Calculated properties

ordered Ti2BiSb0.5As2.5 (Pm, #6) was studied in DFT-LDA, where its conventional cell volume (12 atoms) equals 220.2 Å³.
zircon-type HfSiO4 was studied in r²SCAN0, where its conventional cell volume (24 atoms) equals 255.4 Å³.
Within r2SCAN meta-GGA, Zn2NiMn3O8 (C2/m, #12) is found to have a conventional cell volume of 290.4 Å³, a number of atoms in the cell of 28 and a volume per atom of 10.37 Å³.
Within r2SCAN meta-GGA, Ga5N3As2 (C2) is found to have a conventional cell volume (20 atoms) of 302.4 Å³ and a volume per atom of 15.12 Å³.
PdSi (P2_13, #198) was studied in DFT (PBE), where its conventional cell volume equals 116.3 Å³ and its number of formula units Z equals 4.
Within PET-OMat-S (machine-learned potential), PdAu6 (R-3m) is found to have a conventional cell volume (hexagonal axes) of 369.9 Å³ and a number of formula units Z of 3.
Rb2Na2MgZn3P4 (Fmm2) was studied in r²SCAN+D4, where its conventional cell volume equals 1108 Å³, its number of formula units Z equals 4 and its volume per atom equals 23.09 Å³.
Within DFT (PBEsol), RhPt (R-3m, #166) is found to have a conventional cell volume (hexagonal axes) of 86.04 Å³ and a number of atoms in the cell of 6.